DFT results

According to GGA-PBEsol, AlBNSb [Pmm2] has a volume of the unit cell of 57.78 Å³ and a number of atoms in the cell of 4.
At the MEAM (force field) level, Fe₅CoNi₄ [P4/m] (remark: doubtful: it relaxed to a cell whose proportions differ from the given one's by over 8%) shows a unit cell volume (Z = 1) of 114.6 Å³ and a volume per atom of 11.46 Å³.